Computed values

rVV10 predicts that tetragonal CHN (space group I4mm) (at 1 GPa) (remark: without LO-TO splitting) has a highest optical phonon frequency at Γ of 3101 1/cm. r²SCAN predicts that Pd$_{6}$Au$_{5}$Al (space group #65) has a Pd 4d contribution to N(E$_{F}$) in states per eV per Pd atom of 0.23, an Au 5d contribution to N(E$_{F}$) in states per eV per Au atom of 0.12 and an Al 3p contribution to N(E$_{F}$) in states per eV per Al atom of 0.24. DD-RSH-CAM gives Ge on Al's site in RuAl2 (space group Fddd) a charge-state transition level (+/0) referenced to the VBM of 0.35 eV and a charge-state transition level (+/0) under the CBM of 0.01 eV. HSE06 + SOC predicts that hole-type charge carriers in Ba$_{4}$HfO$_{6}$ (space group #167) has a largest ratio of power factor to scattering time at 300 K with a thermopower of at least 100 μV/K in magnitude of 4.8 ×10¹⁰ W/(m K² s). r²SCAN gives Ta2W2Ru (space group I4/mmm) a V$_{zz}$(Ru) of -4.34 ×10²¹ V/m², an asymmetry parameter of the electric field gradient at Ru of 0.00, a magnitude of C$_{Q}$(Ru) of 48.3 MHz and a highest NQR transition frequency for Ru of 14.5 MHz. r²SCAN gives ScHfAl$_{2}$ (space group #123) an intraband plasma frequency of 4.49 eV, an RMS Fermi velocity of 5.32 ×10⁵ m/s, a figure of merit ρ$_{0λ}$ of 13.7 ×10⁻¹⁶ Ω m², a ħω_p,min of 4.19 eV, a plasma frequency along the direction where it is highest of 4.64 eV and a figure of merit ρλ along the optimal transport axis of 13.3 ×10⁻¹⁶ Ω m². In the lab, MnBr2 (P-3m1) shows a density of 4.385 g/cm³ (CdI2 type, 298 K, pycnometry in toluene). r2SCAN+U+rVV10 gives MnBr$_{2}$ (space group #164) a distance to the convex hull of 0.0 meV per atom and a crystallographic density D$_{x}$ of 4.42 g cm⁻³. r2SCAN+U gives Cu$_{2}$FeF$_{6}$ (space group #2) a maximum atomic magnetic moment μ$_{max}$ of 3.47 Bohr magnetons and an energy of the lowest non-ferromagnetic order relative to the ferromagnetic state of -14 meV per magnetic atom. r2SCAN+rVV10 gives K$_{2}$LaNpS$_{4}$ (space group #10) a distance to the convex hull of 1 meV per atom, an E$_{coh}$ of 4.98 eV atom⁻¹, a crystallographic density D$_{x}$ of 4.33 g cm⁻³ and an energy of formation including the spin-orbit interaction of -2.026 eV atom⁻¹. r2SCAN+rVV10 shifted to the HSE06 gap predicts that LaTe$_{2}$ (space group #71) has a n$_{a}$(589 nm) of 3.08, a b-axis refractive index at 589 nm of 3.55 and a c-axis refractive index at 589 nm of 3.19. r²SCAN gives CaNiSi2 (space group Cmcm) an average phonon frequency of the Ca atoms of 197 1/cm, an average phonon frequency of the Ni atoms of 193 1/cm and an average phonon frequency of the Si atoms of 273 1/cm. r2SCAN+rVV10 predicts that Ba4PdCu (space group P2/m) (remark: metallic, and in good metals electrons carry most of the heat) has a bulk modulus divided by modulus of rigidity of 2.29, a longitudinal speed of sound of 2.12 km s⁻¹, a transverse wave speed c$_{T}$ of 1.11 km s⁻¹, a v$_{m}$ of 1.25 km s⁻¹, a Debye temp. of 104 K and a minimum lattice thermal conductivity κ$_{min}$ of 0.19 W m-1 K-1. rMS-RPBEl predicts that Al$_{2}$BP$_{2}$As (space group #156) has an average volume per atom of 18.7 Å^3/atom. rVV10 gives GeS$_{2}$ (space group #186) (cell parameters taken from TiS$_{2}$) a lowest ω$_{opt}$(Γ) (< 0 if imaginary) of 31.45 1/cm. r²SCAN gives NaLiB2N2H10 (space group P-1) a shear modulus of elasticity of 6.2 GPa, an E of 16.4 GPa, a ν of 0.33, a crystallographic density D$_{x}$ of 1.07 g cm⁻³, a hydrostatic bulk modulus of 14.8 GPa and a universal anisotropic index of 3.9. r2SCAN with HSE06 band edges gives Mg vacancy in SrMgP3O2N5 (space group P21/c) (remark: further charges may be stable) a luminescence band width at 300 K for capture of an electron by the defect with charge -1 of 0.71 eV. r²SCAN gives Ti3Pt on N-terminated diamond(001) an interfacial energy of 1.53 J/m^2. r2SCAN and r2SCAN+rVV10 gives Sr$_{2}$BiAlTe$_{5}$ (space group #36) an ω$_{LO}$,max of 354 1/cm. r2SCAN+rVV10 gives the (310) surface of BaSr3Ag4Bi4 (space group P2/m) a surface energy of 0.77 J/m^2. PET-MAD-S 1.6 (machine-learned potential) predicts that InGa$_{4}$AlN$_{6}$ (space group #156) has an elastic stiffness c44 of 79.86 GPa, a Poisson's ratio ν$_{H}$ in the Hill approximation of 0.273, a Vickers hardness H$_{V}$ from an empirical formula of 14.74 GPa, a longitudinal sound speed in the polycrystalline material of 7.290 km s⁻¹, a v$_{t}$ (polycrystal) of 4.074 km s⁻¹ and a Debye temperature Θ$_{D}$ from the average sound velocity of 591.9 K. AM05 predicts that crocoite (PbCrO$_{4}$) has an elastic stiffness c33 of 44.7 GPa, an elastic stiffness c44 of 23.7 GPa and an elastic stiffness c66 of 16.8 GPa. PBEsol gives BaSrPt$_{2}$Ga$_{2}$Sn$_{4}$ (space group #38) a lowest ω$_{opt}$(Γ) (< 0 if imaginary) of 57.64 1/cm. r2SCAN+rVV10 predicts that YMnTe$_{3}$ (space group #11) has a magnetization M of 0.80 μB/atom. r²SCAN predicts that CdTiO3 (space group Pmc21) has a V$_{zz}$(Ti) of 0.81 ×10²¹ V/m², an asymmetry parameter of the electric field gradient at Ti of 0.47, a magnitude of C$_{Q}$(Ti) of 4.86 MHz and a highest NQR transition frequency for Ti of 1.02 MHz.